Calculated properties

orthorhombic Zr3AgN (space group Cmcm, orthorhombic) by DFT (r2SCAN) → magnetic moment 0.00 μB per formula unit
cubic Cs$_{6}$Rb$_{2}$Pd (space group Fm$\bar{3}$m) by r2SCAN+rVV10 → magnetic moment per formula unit 0.00 μB
Sr7LaSc2V6O24 (space group C2/m) by DFT (r2SCAN) (remark: the magnetic order is undecided) → magnetic moment 5.00 μB per formula unit
monoclinic CsRb$_{2}$GaO$_{3}$ (space group C2/m) by r2SCAN+rVV10 → total spin moment 0.00 μB per formula unit
tetragonal Sr$_{2}$PuRuO$_{6}$ (space group I4/m) by DFT (r2SCAN) → magnetic moment per formula unit 0.00 μB
BaNi2P2O8 (space group R-3) by PBE+U → total spin moment per formula unit 0.00 μB
Zr2In2Pb5C (space group P-3m1) by DFT (r2SCAN) → net moment 0.00 μB per formula unit
rhombohedral La$_{2}$Yb$_{7}$As$_{6}$ (space group R$\bar{3}$) by DFT (PBE) → net moment 0.00 μB/formula unit
orthorhombic Fe$_{3}$Rh (space group Immm) by DFT (r2SCAN) → total spin moment 9.65 μB/formula unit
orthorhombic BiCrGeO$_{5}$ (space group P2$_{1}$2$_{1}$2$_{1}$) by r2SCAN+U+rVV10 (remark: the magnetic order is undecided) → net moment 3.00 μB per formula unit
tetragonal Ce$_{4}$NpS$_{10}$ (space group I4/m) by DFT (r2SCAN) → net moment 0.00 μB/formula unit
trigonal Ba$_{3}$Ti$_{2}$MnO$_{9}$ (space group P$\bar{3}$m1) by LDA+U (remark: other calculations of this phase find no net moment) → total magnetic moment 3.0 μB/formula unit
rhombohedral LiNdCo$_{26}$Ni$_{14}$InAl$_{3}$B$_{12}$ (space group R3m) by DFT (r2SCAN) (remark: 4f moments left out) → net magnetic moment per formula unit 39.07 μB
MnReB8 (space group P2/m) by hybrid DFT (HSE06) (remark: another spin order may be lower) → total magnetic moment 1.65 μB per formula unit
hexagonal UCuSn (space group P6$_{3}$/mmc) by PBEsol+SOC (remark: other calculations of this phase find no net moment) → total spin moment per formula unit 2.22 μB
rhombohedral Nb$_{6}$Sb$_{3}$Te$_{11}$ (space group R3m) by r2SCAN+rVV10 → net moment 0.00 μB/formula unit
Ca2PBr (space group R-3m) by DFT (r2SCAN) → magnetic moment 0.00 μB/formula unit
Mg4V2O9 (space group P-3c1) by DFT (r2SCAN) → total spin moment 0.00 μB/formula unit
monoclinic Co$_{2}$Ni$_{8}$Zn (space group C2/m) by hybrid DFT (HSE06) → total magnetic moment 9.83 μB/formula unit
KNa4Cl5 (space group I4/m) by DFT (r2SCAN) → net magnetic moment 0.00 μB/formula unit
CaFeTeO6 (space group C2) by r2SCAN+rVV10 → total magnetic moment 0.00 μB per formula unit
triclinic La$_{2}$Ga$_{3}$AlN$_{6}$ (space group P1) by DFT (PBEsol) → magnetic moment 0.00 μB/formula unit
orthorhombic Li$_{2}$SrPaCl$_{8}$ (space group Cmmm) by r2SCAN+rVV10 → net moment 1.00 μB/formula unit
tetragonal Cu$_{3}$ZnFe$_{8}$O$_{16}$ (space group P$\bar{4}$m2) by r2SCAN+U → net moment 37.00 μB per formula unit